We ran r2SCAN on CaRhAl in Pnma (spin-orbit: if heavy) and found that its α²F-weighted log-average phonon energy from r2SCAN, including any correction for SOC is 13.9 meV, its clean-limit London penetration depth (r2SCAN, with any spin-orbit correction) is 53 nm, its intrinsic coherence length ξ_0 (r²SCAN, SOC-corrected where applicable) is 3696 nm and its λ⟨ω²⟩ is 130 meV².